Computed values

r2SCAN with HSE06 band edges run on Sr3Ge2B6O16 (P-1), F on O's site, site 2i at 0.19 0.32 0.99 finished: zero-phonon energy for hole capture at a centre of charge -1 = 4.28 eV, lattice relaxation energy for hole capture by the -1 charge state = 2.08 eV, ⟨ħω⟩ (h⁺ capture, initial q = -1) = 98 meV, lower-bound Huang-Rhys factor for capture of a hole by the defect with charge -1 = 21.3, classical barrier ΔEb for non-radiative hole capture in the -1 charge state = 0.58 eV, Eem (radiative h⁺ capture, initial charge -1) = 2.20 eV
r2SCAN with HSE06 band edges run on Sc2Mo3O12 (Pbcn), Mg on Sc's site finished: ZPL position for electron capture by a center of charge 0 = 3.91 eV, lattice reorganization energy λ (e⁻ capture, initial q = 0) = 1.00 eV, average phonon energy for electron capture in charge state 0 = 75 meV, lower bound on the electron–phonon coupling strength (Huang–Rhys S) for electron capture at defect charge 0 = 13.3, classical ΔEb for nonradiative electron capture at charge 0 = 2.12 eV, emission peak energy for radiative electron capture in charge state 0 = 2.91 eV
r2SCAN with HSE06 band edges run on orthorhombic Ba2BN2F (Pnma), carbon-on-nitrogen substitution, 4c position, (x, y, z) = (0.31, 0.25, 0.74) finished: ZPL position for electron capture by a center of charge 0 = 2.02 eV, lattice reorganization energy λ (e⁻ capture, initial q = 0) = 0.64 eV, average phonon energy for electron capture in charge state 0 = 64 meV, lower bound on the electron–phonon coupling strength (Huang–Rhys S) for electron capture at defect charge 0 = 10.0, classical ΔEb for nonradiative electron capture at charge 0 = 0.74 eV, emission peak energy for radiative electron capture in charge state 0 = 1.38 eV
r2SCAN with HSE06 band edges run on orthorhombic BaMgO2 (Cmcm), potassium-on-barium substitution (remark: further charges may be stable) finished: ZPL position for electron capture by a center of charge 0 = 3.87 eV, lattice reorganization energy λ (e⁻ capture, initial q = 0) = 0.81 eV, average phonon energy for electron capture in charge state 0 = 48 meV, lower bound on the electron–phonon coupling strength (Huang–Rhys S) for electron capture at defect charge 0 = 16.8, classical ΔEb for nonradiative electron capture at charge 0 = 2.89 eV, emission peak energy for radiative electron capture in charge state 0 = 3.06 eV
r2SCAN+rVV10 with HSE06 band edges run on monoclinic InAl2As3 (Cc), aluminum monovacancy, at (0.0, 0.25, 0.5), Wyckoff 4a (remark: further charges may be stable) finished: ZPL position for electron capture by a center of charge -2 = 1.04 eV, lattice reorganization energy λ (e⁻ capture, initial q = -2) = 0.13 eV, average phonon energy for electron capture in charge state -2 = 28 meV, lower bound on the electron–phonon coupling strength (Huang–Rhys S) for electron capture at defect charge -2 = 4.7, classical ΔEb for nonradiative electron capture at charge -2 = 1.56 eV, emission peak energy for radiative electron capture in charge state -2 = 0.91 eV
HSE06 run on rhombohedral ZnInGaO4 (R3m), lithium-on-gallium substitution finished: ZPL position for electron capture by a center of charge -1 = 1.44 eV, lattice reorganization energy λ (e⁻ capture, initial q = -1) = 1.12 eV, average phonon energy for electron capture in charge state -1 = 46 meV, lower bound on the electron–phonon coupling strength (Huang–Rhys S) for electron capture at defect charge -1 = 24.4, classical ΔEb for nonradiative electron capture at charge -1 = 0.02 eV
r2SCAN+rVV10 with HSE06 band edges run on cubic ordered Mg0.25Cd0.75Se (P-43m), magnesium monovacancy finished: ZPL position for electron capture by a center of charge -1 = 0.83 eV, lattice reorganization energy λ (e⁻ capture, initial q = -1) = 0.61 eV, average phonon energy for electron capture in charge state -1 = 13 meV, lower bound on the electron–phonon coupling strength (Huang–Rhys S) for electron capture at defect charge -1 = 48.5, classical ΔEb for nonradiative electron capture at charge -1 = 0.02 eV
HSE06 run on 4H-SiC, niobium-on-carbon substitution, at (0, 0, 0.19), Wyckoff 2a finished: ZPL position for electron capture by a center of charge +2 = 1.70 eV
r2SCAN with HSE06 band edges run on orthorhombic TlAlSiO4 (Pnma), lead-on-thallium substitution (remark: further charges may be stable) finished: zero-phonon energy for hole capture at a centre of charge 0 = 3.66 eV, lattice relaxation energy for hole capture by the 0 charge state = 1.28 eV, ⟨ħω⟩ (h⁺ capture, initial q = 0) = 37 meV, classical barrier ΔEb for non-radiative hole capture in the 0 charge state = 1.10 eV, Eem (radiative h⁺ capture, initial charge 0) = 2.38 eV, full width at half maximum of the emission band at 300 K for hole capture at charge 0 = 0.65 eV
r2SCAN with HSE06 band edges run on monoclinic Ca4Nb2O9 (P2_1/c), fluorine-on-oxygen substitution, 4e (0.17, 0.17, 0.55) (remark: further charges may be stable) finished: zero-phonon energy for hole capture at a centre of charge 0 = 4.27 eV, lattice relaxation energy for hole capture by the 0 charge state = 1.05 eV, ⟨ħω⟩ (h⁺ capture, initial q = 0) = 77 meV, lower-bound Huang-Rhys factor for capture of a hole by the defect with charge 0 = 13.7, classical barrier ΔEb for non-radiative hole capture in the 0 charge state = 2.48 eV, Eem (radiative h⁺ capture, initial charge 0) = 3.22 eV
r2SCAN with HSE06 band edges run on orthorhombic Y3ScO6 (Cmc2_1), zirconium-on-yttrium substitution, Wyckoff site 8b, x = 0.2, y = 0.39, z = 0.05 finished: zero-phonon energy for hole capture at a centre of charge 0 = 4.50 eV, lattice relaxation energy for hole capture by the 0 charge state = 0.91 eV, ⟨ħω⟩ (h⁺ capture, initial q = 0) = 60 meV, lower-bound Huang-Rhys factor for capture of a hole by the defect with charge 0 = 15.1, classical barrier ΔEb for non-radiative hole capture in the 0 charge state = 3.52 eV, Eem (radiative h⁺ capture, initial charge 0) = 3.59 eV
r2SCAN with HSE06 band edges run on brannerite-type ZnV2O6, fluorine-on-oxygen substitution, crystallographic site 4i, (x, y, z) = (0.35, 0, 0.89) finished: zero-phonon energy for hole capture at a centre of charge 0 = 2.37 eV, lattice relaxation energy for hole capture by the 0 charge state = 0.46 eV, ⟨ħω⟩ (h⁺ capture, initial q = 0) = 93 meV, lower-bound Huang-Rhys factor for capture of a hole by the defect with charge 0 = 4.9, classical barrier ΔEb for non-radiative hole capture in the 0 charge state = 2.01 eV, Eem (radiative h⁺ capture, initial charge 0) = 1.91 eV
r2SCAN with HSE06 band edges run on tetragonal CuInSiS4 (I-4), nickel-on-copper substitution finished: ZPL position for electron capture by a center of charge +1 = 1.65 eV, lattice reorganization energy λ (e⁻ capture, initial q = +1) = 0.24 eV, average phonon energy for electron capture in charge state +1 = 37 meV, lower bound on the electron–phonon coupling strength (Huang–Rhys S) for electron capture at defect charge +1 = 6.6, classical ΔEb for nonradiative electron capture at charge +1 = 2.07 eV, emission peak energy for radiative electron capture in charge state +1 = 1.41 eV
r2SCAN with HSE06 band edges run on orthorhombic SrAgScSe3 (Pnma), selenium monovacancy, 4c position, (x, y, z) = (0.12, 0.25, 0.87) (remark: further charges may be stable) finished: ZPL position for electron capture by a center of charge +2 = 1.37 eV, lattice reorganization energy λ (e⁻ capture, initial q = +2) = 0.60 eV, average phonon energy for electron capture in charge state +2 = 14 meV, lower bound on the electron–phonon coupling strength (Huang–Rhys S) for electron capture at defect charge +2 = 43.4, classical ΔEb for nonradiative electron capture at charge +2 = 0.25 eV, emission peak energy for radiative electron capture in charge state +2 = 0.77 eV
r2SCAN with HSE06 band edges run on CuPt-ordered InGaP2 (R3m), interstitial P finished: ZPL position for electron capture by a center of charge +1 = 0.90 eV, lattice reorganization energy λ (e⁻ capture, initial q = +1) = 0.92 eV
r2SCAN+rVV10 with HSE06 band edges run on chalcopyrite CdSiSb2, oxygen-on-antimony substitution finished: zero-phonon energy for hole capture at a centre of charge -3 = 0.64 eV, lattice relaxation energy for hole capture by the -3 charge state = 0.18 eV, Eem (radiative h⁺ capture, initial charge -3) = 0.47 eV, full width at half maximum of the emission band at 300 K for hole capture at charge -3 = 0.23 eV
r2SCAN with HSE06 band edges run on hexagonal LaHPo (P-6m2), copper at an interstitial site finished: ZPL position for electron capture by a center of charge +2 = 2.05 eV, lattice reorganization energy λ (e⁻ capture, initial q = +2) = 0.23 eV, average phonon energy for electron capture in charge state +2 = 96 meV, classical ΔEb for nonradiative electron capture at charge +2 = 3.63 eV, emission peak energy for radiative electron capture in charge state +2 = 1.82 eV, photoluminescence linewidth at 300 K for recombination of a conduction-band electron with the defect in charge state +2 = 0.36 eV
r2SCAN with HSE06 band edges run on weberite-type Y3TaO7 (C222_1), nitrogen-on-oxygen substitution, Wyckoff site 4b, x = 0, y = 0.43, z = 0.25 finished: ZPL position for electron capture by a center of charge 0 = 4.16 eV, lattice reorganization energy λ (e⁻ capture, initial q = 0) = 1.25 eV, average phonon energy for electron capture in charge state 0 = 56 meV, lower bound on the electron–phonon coupling strength (Huang–Rhys S) for electron capture at defect charge 0 = 22.2, emission peak energy for radiative electron capture in charge state 0 = 2.91 eV
r2SCAN with HSE06 band edges run on Cu2CdSnSe2S2 (Fmm2), Sn vacancy finished: ZPL position for electron capture by a center of charge +2 = 0.57 eV, lattice reorganization energy λ (e⁻ capture, initial q = +2) = 0.28 eV, average phonon energy for electron capture in charge state +2 = 21 meV, lower bound on the electron–phonon coupling strength (Huang–Rhys S) for electron capture at defect charge +2 = 13.6, classical ΔEb for nonradiative electron capture at charge +2 = 0.08 eV, emission peak energy for radiative electron capture in charge state +2 = 0.29 eV
r2SCAN+rVV10 with HSE06 band edges run on Sr2GeSe4 (Ama2), Se on Ge's site finished: ZPL position for electron capture by a center of charge +1 = 1.80 eV, lattice reorganization energy λ (e⁻ capture, initial q = +1) = 0.49 eV, average phonon energy for electron capture in charge state +1 = 16 meV, lower bound on the electron–phonon coupling strength (Huang–Rhys S) for electron capture at defect charge +1 = 31.1, classical ΔEb for nonradiative electron capture at charge +1 = 0.88 eV, emission peak energy for radiative electron capture in charge state +1 = 1.31 eV
r2SCAN+rVV10 with HSE06 band edges run on monoclinic Mg2CdSe3 (Cc), cadmium monovacancy finished: ZPL position for electron capture by a center of charge -1 = 1.07 eV, lattice reorganization energy λ (e⁻ capture, initial q = -1) = 0.53 eV, average phonon energy for electron capture in charge state -1 = 24 meV, lower bound on the electron–phonon coupling strength (Huang–Rhys S) for electron capture at defect charge -1 = 21.9, classical ΔEb for nonradiative electron capture at charge -1 = 0.14 eV, emission peak energy for radiative electron capture in charge state -1 = 0.54 eV
r2SCAN with HSE06 band edges run on tetragonal Sr2MgMoO6, antisite magnesium on the molybdenum sublattice (remark: further charges may be stable) finished: ZPL position for electron capture by a center of charge -2 = 1.80 eV, lattice reorganization energy λ (e⁻ capture, initial q = -2) = 0.56 eV, average phonon energy for electron capture in charge state -2 = 49 meV, lower bound on the electron–phonon coupling strength (Huang–Rhys S) for electron capture at defect charge -2 = 11.4, classical ΔEb for nonradiative electron capture at charge -2 = 0.69 eV, emission peak energy for radiative electron capture in charge state -2 = 1.24 eV
r2SCAN+rVV10 with HSE06 band edges run on tetragonal Mg2SnSiAs4 (I-4), phosphorus-on-silicon substitution finished: zero-phonon energy for hole capture at a centre of charge 0 = 1.41 eV, lattice relaxation energy for hole capture by the 0 charge state = 0.19 eV, ⟨ħω⟩ (h⁺ capture, initial q = 0) = 26 meV, lower-bound Huang-Rhys factor for capture of a hole by the defect with charge 0 = 7.4, classical barrier ΔEb for non-radiative hole capture in the 0 charge state = 1.91 eV, Eem (radiative h⁺ capture, initial charge 0) = 1.21 eV
r2SCAN with HSE06 band edges run on Zn2SnSiAs4 (I-4), Sb on Sn's site finished: zero-phonon energy for hole capture at a centre of charge 0 = 1.05 eV, lattice relaxation energy for hole capture by the 0 charge state = 0.17 eV, ⟨ħω⟩ (h⁺ capture, initial q = 0) = 26 meV, lower-bound Huang-Rhys factor for capture of a hole by the defect with charge 0 = 6.6, classical barrier ΔEb for non-radiative hole capture in the 0 charge state = 1.14 eV, Eem (radiative h⁺ capture, initial charge 0) = 0.88 eV